First-principles data

[PBEsol, with the gap widened to HSE06's] RbBiS2 in R-3m: high-frequency dielectric constant with the band gap corrected to the HSE06 value = 6.9, total (electronic + ionic) dielectric constant with the gap shifted to that of HSE06 = 36.5
[PBEsol, with the gap widened to HSE06's] antifluorite Na2O, carriers: electrons: high-frequency dielectric constant with the band gap corrected to the HSE06 value = 2.8, total (electronic + ionic) dielectric constant with the gap shifted to that of HSE06 = 6.4